Calculated properties

PBE run on TiSe2 [P-3m1] finished: density = 4.68 g/cm³, energy above competing phases = -37 meV/atom, cohesive energy = 4.63 eV/atom, states at Fermi level = 0.30 per eV per atom [experiment: density 5.26 g/cm³ (hexagonal), cohesive energy 4.49 eV per atom (heats of formation)]
PBEsol run on AlB2N3 [No. 119] finished: elastic constant C33 = 606.4 GPa, elastic constant C44 = 240.0 GPa, Poisson's ratio (Hill average) = 0.205, Vickers hardness (empirical estimate) = 33.49 GPa, longitudinal speed of sound in a polycrystal = 13.17 km/s, transverse speed of sound in a polycrystal = 8.023 km/s
r2SCAN run on NaLi2BrCl2 [No. 36] finished: static dielectric constant = 5
r2SCAN run on SrAg5 [No. 191] finished: density = 8.02 g/cm³, energy above competing phases = -25 meV/atom, cohesive energy = 2.87 eV/atom, states at Fermi level = 0.38 per eV per atom [experiment: density 8.16 g/cm³ (hexagonal)]
PBE run on NbO2 [No. 14] finished: density = 6.32 g/cm³, energy above competing phases = 68 meV/atom, cohesive energy = 6.88 eV/atom, states at Fermi level = 0.24 per eV per atom [experiment: NbO2 (I41/a): density 5.9 g/cm³ (single crystal, 293 K); NbO2 (tetragonal, I41/a): cohesive energy 6.9272 eV per atom (0 K)]
PBEsol run on rock salt MgSe, +5.4% [110]/[001] shear strain finished: lowest optical phonon at the zone centre (negative if imaginary) = 187.9 cm⁻¹, mean electronic relative permittivity = 6.734, long-wavelength refractive index (mean over directions) = 2.595 [experiment: unstrained MgSe (rock salt, Fm-3m): electronic permittivity 5.9, refractive index 2.44 (at 589 nm)]
r2SCAN+rVV10 run on ordered GaSe0.75S0.25 [No. 160] finished: density = 4.77 g/cm³, energy above competing phases = 13 meV/atom, cohesive energy = 3.60 eV/atom
r2SCAN run on K2PdRuO6 [No. 74] finished: spin polarisation of a current along its best direction = 57 %, largest altermagnetic splitting = 0.33 eV, mean altermagnetic splitting = 0.032 eV, lead of the best altermagnetic order over the best other = 12.7 meV per magnetic atom
PBE run on MgTi2B6 [No. 166] finished: formation energy = -0.7 eV per atom
r2SCAN run on KAgPtF6 [No. 156] finished: density = 6.17 g/cm³, energy above competing phases = 17 meV/atom, cohesive energy = 3.53 eV/atom
PBEsol run on BaPdBi [No. 194] finished: resistivity at 300 K = 73 μΩ cm
r2SCAN+rVV10 run on LaAsSe [No. 11] finished: net magnetic moment = 0.0 μB per atom